TPSS predicts that SnPbAs2 (R3m) (sheared by +1.2% between the [11-20] and [1-100] axes) has a N(E) within ~0.2 eV of E_F of 0.461 states/eV per atom and a mean magnitude of the group velocity on the Fermi surface of 7.611 10⁵ m/s. PET-OMat-S (machine-learned potential) gives ZrAlFe3Co (R3m) (remark: not the ground state) an enthalpy of formation of -0.32 eV atom⁻¹. HSE06+SOC gives ordered Sn0.25Ge0.25Si0.5 (I-42d) an undoped Seebeck coefficient at 600 K of -98 μV/K and an undoped Seebeck coefficient at 900 K of -81 μV/K. r2SCAN+D3(BJ) gives 1T-HfS2 (P-3m1) a lowest optical-branch frequency at the BZ center (negative for an imaginary mode) of 159.4 1/cm, an orientation-averaged phonon thermal conductivity at 300 K of 14.34 W m-1 K-1, a κ_lat ⊥ c at 300 K of 20.08 W m-1 K-1, a c-axis lattice thermal conductivity at 300 K of 2.867 W m-1 K-1 and a directionally averaged lattice thermal conductivity at 300 K without isotope scattering of 14.45 W m-1 K-1. HSE predicts that YAsP4(100) (P2_1/m) (Y termination above As, from the bulk band edges) has a surface electron affinity of 4.53 eV. r²SCAN predicts that BaSr4Nb5O15 (P4/mmm) has an absorptive part of the interband relative permittivity at 3 eV of 0.66 and an absorptive part of the interband relative permittivity at 5 eV of 1.5. r²SCAN predicts that Y4N2S3 (C2/m) has an Y root mean square displacement (1D RMSD) at 298 K of 0.072 angstrom, a N root mean square displacement (1D RMSD) at 298 K of 0.078 angstrom and a S root mean square displacement (1D RMSD) at 298 K of 0.086 angstrom. r²SCAN gives LiRa4Bi3O12 (Im-3m) a NN Bi–O separation of 2.02 angstrom, a NN Li–O separation of 2.28 angstrom and a NN Ra–O separation of 3.05 angstrom. HSE06+SOC gives Cu2CdGeTe3Se (Cm) a 300 K undoped thermopower along the axis of third-highest σ of -347 μV/K, a 600 K undoped thermopower along the axis of third-highest σ of -216 μV/K and a 900 K undoped thermopower along the axis of third-highest σ of -158 μV/K. In experiments on La2FeS4 (monoclinic superstructure), the density is 4.98 g/cm³ (X-ray density, X-ray diffraction). r2SCAN+rVV10 predicts that La2FeS4 (Fd-3m) has a crystal density of 4.12 g/cm3, a formation energy ΔE_cp relative to the most competing phases of 244 meV per atom and a cohesive energy of the solid of 5.39 eV atom⁻¹. r2SCAN with HSE06 band edges predicts that a Zn-on-Ca antisite (Zn_{Ca}) in scheelite-type CaZnF4 (remark: further charges may be stable) has a zero-phonon energy for electron capture at a centre of charge +1 of 5.86 eV, a lattice relaxation energy for electron capture by the +1 charge state of 2.75 eV, an average phonon energy ⟨ħω⟩ for electron trapping at a defect of charge +1 of 48 meV, a lower bound on the Huang–Rhys factor S for electron capture in charge state +1 of 57.2, a classical electron capture barrier for charge state +1 of 0.88 eV and an emission peak energy for radiative electron capture in charge state +1 of 3.11 eV. r²SCAN predicts that BiInTeO6(10-10) (P-31c) has a surface energy of 0.99 J m-2. r2SCAN+U gives Rb5NpF9 (Cmc2_1) an absolute local spin moment on Np including SOC of 2.49 μ_B and a total spin magnetic moment with spin-orbit coupling of 2.87 μB per formula unit. r2SCAN+rVV10 gives CsPbHgBr5 (C2/c) a number of 5p electrons per cesium atom in filled states of 6.0, a Cs 5p-band center vs. VBM (occupied states) of -7.01 eV, a number of 6s electrons per lead atom in filled states of 2.0, a Pb 6s-band center vs. VBM (occupied states) of -6.46 eV, a number of 6p electrons per lead atom in filled states of 1.4 and a number of 5d electrons per mercury atom in filled states of 10. AM05 predicts that BaCa2SrNb2O9 (P-3m1) has a cell volume per atom of 15.8 Å3/atom. HSE gives the complex formed by a W monovacancy and Cl on the Se site (V_{W}–Cl_{Se}) in 2H-tungsten diselenide an E_b (> 0 is attractive) for Fermi level at the valence band maximum of 1.25 eV, an E_b (> 0 is attractive) for Fermi level in the middle of the gap of 1.92 eV, an E_b (> 0 is attractive) for Fermi level at the conduction band minimum of 2.30 eV and an E_b (> 0 is attractive) for neutral defects of 2.50 eV.